r²SCAN run on Rh3Ni in Pmmm finished: average spin moment per Ni atom including induced moments = 0.81 μ_B
r²SCAN run on Ti2Ta2In in I4/mmm finished: DOS at the Fermi level (SOC included) = 0.94 per eV per atom
r²SCAN run on Mo2InKO8 in Pnma finished: potassium electric field gradient (Vzz) = -1.00 ×10²¹ V/m², quadrupole asymmetry parameter for potassium = 0.59, size of the K NMR quadrupolar coupling CQ = 1.46 MHz, max. NQR freq. (K) = 0.773 MHz, indium electric field gradient (Vzz) = -2.23 ×10²¹ V/m², quadrupole asymmetry parameter for indium = 0.33
r²SCAN run on Ga2Pt4Ba in P42/mnm finished: size of the Ga NMR quadrupolar coupling CQ = 44.0 MHz, max. NQR freq. (Ga) = 22.3 MHz